wurtzite cadmium oxide by r2SCAN → spontaneous polarisation 59.3 μC/cm², switching barrier upper bound 34.2 meV/atom, polar well depth upper bound -29.6 meV/atom, ideal switching field upper bound 11.6 MV/cm, non-polar reference's energy above the crystal -29.6 meV/atom
MgAu2(SO4)4 in Fdd2 by r2SCAN → spontaneous polarisation 11.7 μC/cm², switching barrier upper bound 15.5 meV/atom, polar well depth upper bound 15.5 meV/atom, ideal switching field upper bound 23.9 MV/cm, non-polar reference's energy above the crystal 15.5 meV/atom
BaCaZnAs2 in Cmc2_1 by r²SCAN+rVV10 → spontaneous polarisation 17.3 μC/cm², switching barrier upper bound 34.8 meV/atom, polar well depth upper bound 34.8 meV/atom, ideal switching field upper bound 18.6 MV/cm, non-polar reference's energy above the crystal 34.8 meV/atom
indium oxyhydroxide in Pmn2_1 by r2SCAN → spontaneous polarisation 14.6 μC/cm², switching barrier upper bound 16.8 meV/atom, polar well depth upper bound 16.8 meV/atom, ideal switching field upper bound 28.0 MV/cm, non-polar reference's energy above the crystal 16.8 meV/atom
Ca(VO)2(PO4)2 in Fdd2 by r²SCAN+U → spontaneous polarisation 19.3 μC/cm², switching barrier upper bound 15.4 meV/atom
ABW-type CsAlSiO4 by r2SCAN → spontaneous polarisation 1.2 μC/cm², switching barrier upper bound 0.3 meV/atom, polar well depth upper bound 0.3 meV/atom, non-polar reference's energy above the crystal 0.3 meV/atom